With r2SCAN+DMFT at 600 K with U = 8 eV and with a U on the anions, we obtain for Ti2VO4 (space group Fdd2) (u: 8.0, double counting: following, kelvin: 600, wavelength: 365) (remark: as a metal, which may be false) a paramagnetic gap from the DMFT optics calculation of 0.0 eV, a R(365 nm) from DMFT of 8 %, an absorption coefficient at a wavelength of 365 nm from dynamical mean-field theory of 11.8 per μm, a conductivity spectral weight from 0 to 0.5 eV in DMFT, normalised to its band-theory value of 31 %, a DMFT solar absorptance of a flat metal surface of 84 % and a T_vis of a 10 nm metal film from DMFT of 84 %.